First-principles data

Formula; Symmetry; Method; Remark; Result
Cs6I8Ra; R-3, rhombohedral; r²SCAN+rVV10; -; "unit cell volume (hexagonal axes, 45 atoms) 2448 Å³; volume per atom 54.40 Å³"
Fe2MnNi4Pd; Pmmm, orthorhombic; PET-OMat-S (machine-learned potential); not the ground state; "unit cell volume 96.68 Å³; number of formula units Z 1; volume per atom 12.09 Å³"
mercury(I) tellurite; Pma2, orthorhombic; MACE-MPA-0+D3(BJ) (machine-learned potential); -; "unit cell volume 249.8 Å³; number of atoms in the cell 12; volume per atom 20.82 Å³"
hcp iridium; -; DFT (PBEsol); -; "unit cell volume 28.23 Å³; number of atoms in the cell 2"
ScRhCoSi2; C2; SevenNet-0 (machine-learned potential); -; unit cell volume (30 atoms) 442.9 Å³
C3Zr4; Cmmm, orthorhombic; DFT (PBEsol); -; "unit cell volume 203.6 Å³; number of atoms in the cell 14"
BaCo2Ge2; I4/mmm, tetragonal; r2SCAN meta-GGA; -; "unit cell volume 195.7 Å³; number of formula units Z 2"
B32PN31; Imm2; HSE06+D3; -; "unit cell volume 1153 Å³; number of atoms in the cell 128"
F2Hg4S; Fmm2, orthorhombic; r²SCAN+D4; -; "unit cell volume 586.9 Å³; number of atoms in the cell 28"
Mn4TiW; F-43m, cubic; DFT (PBEsol); -; unit cell volume (24 atoms) 291.4 Å³
AuBa2Bi3Pd4; P-4m2, tetragonal; SevenNet-l3i5 (machine-learned potential); -; unit cell volume (Z = 1) 262.0 Å³
Pb2BiNbO6; P4/mmm; DFT (PBEsol); -; "unit cell volume 149.6 Å³; number of atoms in the cell 10"
cation-ordered wurtzite N4WZn3; -; r2SCAN meta-GGA; -; unit cell volume (16 atoms) 194.9 Å³
3C-silicon carbide; -; LAK; -; "unit cell volume (8 atoms) 83.27 Å³; volume per atom 10.41 Å³"
rock-salt germanium monosulfide; -; PET-MAD-S 1.6 (machine-learned potential); -; "unit cell volume (8 atoms) 159.1 Å³; volume per atom 19.89 Å³"
CuS6Ti2Y; R-3, rhombohedral; r²SCAN+rVV10; -; "unit cell volume (hexagonal axes) 588.9 Å³; number of formula units Z 3"